[PBEsol+DMFT] cubic HfFe2Al (Fm-3m, #225), +1% [110] uniaxial strain: largest lasting moment of a d shell in the paramagnet = 0.461 μB, largest instantaneous moment of a d shell = 1.721 μB, mass enhancement of the quasiparticles = 1.570
[PBEsol+DMFT] cubic Fe3SnC (Pm-3m, #221), In_Sn, on 1 of 8 sublattice sites: largest lasting moment of a d shell in the paramagnet = 0.680 μB, largest instantaneous moment of a d shell = 1.838 μB
[PBEsol+DMFT] tetragonal BaPd2Sb2 (I4/mmm, #139), +2.4% [100] uniaxial strain: largest lasting moment of a d shell in the paramagnet = 0.015 μB, largest instantaneous moment of a d shell = 0.650 μB, mass enhancement of the quasiparticles = 1.015
[PBEsol+DMFT] Sr2RuFeO6 (C2/m), neutral Sr vacancy, 40-atom cell: largest lasting moment of a d shell in the paramagnet = 4.368 μB, largest instantaneous moment of a d shell = 4.445 μB
[PBEsol+DMFT] HfNbS2Te2 (P3m1): largest lasting moment of a d shell in the paramagnet = 0.302 μB, largest instantaneous moment of a d shell = 1.755 μB, mass enhancement of the quasiparticles = 1.173
[PBEsol+DMFT] Cu4MnTe4 (I-42m): largest lasting moment of a d shell in the paramagnet = 3.670 μB, largest instantaneous moment of a d shell = 3.804 μB
[PBEsol+DMFT] rhombohedral V3Cr3Pd2 (R32, #155): largest lasting moment of a d shell in the paramagnet = 0.938 μB, largest instantaneous moment of a d shell = 2.269 μB, mass enhancement of the quasiparticles = 1.669
[PBEsol+DMFT] Heusler MnCo2Si: largest lasting moment of a d shell in the paramagnet = 3.303 μB, largest instantaneous moment of a d shell = 3.502 μB
[PBEsol+DMFT] Ruddlesden–Popper Sr3V2O7 (I4/mmm, #139), P = 1.5 GPa: largest lasting moment of a d shell in the paramagnet = 0.467 μB, largest instantaneous moment of a d shell = 1.578 μB, mass enhancement of the quasiparticles = 1.726
[PBEsol+DMFT] rhombohedral Hf3VC3N (R3m, #160): largest lasting moment of a d shell in the paramagnet = 0.158 μB, largest instantaneous moment of a d shell = 1.763 μB, mass enhancement of the quasiparticles = 1.172
[PBEsol+DMFT] Ta4Mo (R-3m): largest lasting moment of a d shell in the paramagnet = 0.075 μB, largest instantaneous moment of a d shell = 1.718 μB, mass enhancement of the quasiparticles = 1.014
[PBEsol+DMFT] tetragonal Co5Cu4 (I4/mmm, #139): largest lasting moment of a d shell in the paramagnet = 1.218 μB, largest instantaneous moment of a d shell = 1.716 μB, mass enhancement of the quasiparticles = 3.706
[PBEsol+DMFT] hexagonal Cr2InC (P63/mmc, #194), using the V2InC cell parameters: largest lasting moment of a d shell in the paramagnet = 0.672 μB, largest instantaneous moment of a d shell = 2.082 μB, mass enhancement of the quasiparticles = 1.601
[PBEsol+DMFT] cubic ScVFe4 (F-43m, #216): largest lasting moment of a d shell in the paramagnet = 1.064 μB, largest instantaneous moment of a d shell = 2.213 μB
[PBEsol+DMFT] monoclinic Co2Ag2Cu(001) surface (C2/m, #12), 5.5-Å-thick slab: largest lasting moment of a d shell in the paramagnet = 1.359 μB, largest instantaneous moment of a d shell = 1.761 μB, mass enhancement of the quasiparticles = 4.424
[PBEsol+DMFT] SrMnSb2 (P4/nmm), +1.5% biaxial strain in the (001) plane, other dimensions held: largest lasting moment of a d shell in the paramagnet = 4.701 μB, largest instantaneous moment of a d shell = 4.735 μB
[PBEsol+DMFT] orthorhombic Sc2TaCo (Imm2, #44): largest lasting moment of a d shell in the paramagnet = 0.253 μB, largest instantaneous moment of a d shell = 1.459 μB, mass enhancement of the quasiparticles = 1.157
[PBEsol+DMFT] cubic HfIrCoIn(110) surface (F-43m, #216), 9.0-Å-thick slab: largest lasting moment of a d shell in the paramagnet = 0.473 μB, largest instantaneous moment of a d shell = 1.490 μB, mass enhancement of the quasiparticles = 1.474
[PBEsol+DMFT] cubic Cs2CrBr6 (Fm-3m, #225): largest lasting moment of a d shell in the paramagnet = 3.152 μB, largest instantaneous moment of a d shell = 3.387 μB
[PBEsol+DMFT] trigonal TiMn2Se6 (P-3m1, #164), P = 2 GPa: largest lasting moment of a d shell in the paramagnet = 3.016 μB, largest instantaneous moment of a d shell = 3.279 μB
[PBEsol+DMFT] hexagonal Co5Ni (P-62m, #189), V_Ni (q = 0), supercell of 36 atoms: largest lasting moment of a d shell in the paramagnet = 0.814 μB, largest instantaneous moment of a d shell = 1.631 μB
[PBEsol+DMFT] cubic NiZnAs (F-43m, #216), Mg_Zn, on 1 of 8 sublattice sites: largest lasting moment of a d shell in the paramagnet = 0.052 μB, largest instantaneous moment of a d shell = 0.946 μB
[PBEsol+DMFT] VPtGa (Cmcm), W substituting for V, 1 in 8: largest lasting moment of a d shell in the paramagnet = 1.920 μB, largest instantaneous moment of a d shell = 2.558 μB
[PBEsol+DMFT] monoclinic MnHgF2 (C2/m, #12), biaxially strained by +1% in the (001) plane: largest lasting moment of a d shell in the paramagnet = 4.924 μB, largest instantaneous moment of a d shell = 4.932 μB
[PBEsol+DMFT] TaW2Mo2 (R-3m), (0001) surface, 13.7 Å film: largest lasting moment of a d shell in the paramagnet = 0.110 μB, largest instantaneous moment of a d shell = 1.788 μB, mass enhancement of the quasiparticles = 1.050
[PBEsol+DMFT] tetragonal Rh2MoO6 (P42/mnm, #136): largest lasting moment of a d shell in the paramagnet = 0.053 μB, largest instantaneous moment of a d shell = 1.518 μB
[PBEsol+DMFT] tetragonal Ta7Mo (I4/mmm, #139), biaxially strained by +0.5% in the (001) plane: largest lasting moment of a d shell in the paramagnet = 0.064 μB, largest instantaneous moment of a d shell = 1.740 μB, mass enhancement of the quasiparticles = 1.012
[PBEsol+DMFT] tetragonal CaRuFeP2 (I-4m2, #119): largest lasting moment of a d shell in the paramagnet = 0.155 μB, largest instantaneous moment of a d shell = 1.681 μB, mass enhancement of the quasiparticles = 1.218
[PBEsol+DMFT] tetragonal BaRu2GeP (I4mm, #107): largest lasting moment of a d shell in the paramagnet = 0.070 μB, largest instantaneous moment of a d shell = 1.439 μB, mass enhancement of the quasiparticles = 1.115
[PBEsol+DMFT] tetragonal PtRhB2 (I-4m2, #119): largest lasting moment of a d shell in the paramagnet = 0.086 μB, largest instantaneous moment of a d shell = 1.252 μB, mass enhancement of the quasiparticles = 1.088
[PBEsol+DMFT] cubic Co (Fm-3m, #225), -3% [001] uniaxial strain: largest lasting moment of a d shell in the paramagnet = 0.657 μB, largest instantaneous moment of a d shell = 1.589 μB, mass enhancement of the quasiparticles = 2.092
[PBEsol+DMFT] orthorhombic CuSiO3 (Pmma, #51), biaxially strained by +1% in the (001) plane (remark: not the ground state): largest lasting moment of a d shell in the paramagnet = 0.858 μB, largest instantaneous moment of a d shell = 0.938 μB